DFT results

At the r²SCAN level, SnO<sub>2</sub> [C2/m, No. 12] shows a unit cell volume of 230.8 Å³ and a number of formula units Z of 6.
At the optB88-vdW level, Sn3GeO8 [Immm] shows a volume of the conventional unit cell (24 atoms) of 287.1 Å³.
According to HSE06+D3(BJ), ZrV<sub>2</sub>S<sub>5</sub>Te [P3m1, No. 156] has a cell volume of 171.8 Å³ and a number of atoms in the cell of 9.
According to PBEsol, CdPtMg<sub>2</sub>Sr [I4mm, No. 107] has a unit cell volume (Z = 2) of 238.7 Å³.
At the r²SCAN level, ZnHf<sub>4</sub>C<sub>3</sub> [P6<sub>3</sub>/mmc, No. 194] shows a cell volume of 231.2 Å³, a number of atoms in the cell of 16 and a volume per atom of 14.45 Å³.
According to r²SCAN, Pt<sub>2</sub>Ru<sub>3</sub> [R-3m, No. 166] has a volume of the unit cell (hexagonal axes) of 427.2 Å³, a number of formula units Z of 6 and a volume per atom of 14.24 Å³.
According to PET-MAD-S 1.6+D3(BJ) (machine-learned potential), PdRb<sub>2</sub>Br<sub>2</sub>ClI [Amm2, No. 38] has a unit-cell volume of 509.9 Å³ and a number of formula units Z of 2.
According to Stillinger-Weber (force field), ZnCdSSe [P3m1, No. 156] has a cell volume (4 atoms) of 95.29 Å³.